crystal  theory  conduction offset (film less substrate) [eV]
cubic SrO (100) grown on rhombohedral GeTe (11-20)  r2SCAN+rVV10 with HSE06 band edges  3.45
hexagonal Si₃N₄ (0001) grown on hexagonal ZnS (0001)A [4H polytype]  r2SCAN+rVV10 with HSE06 band edges  3.53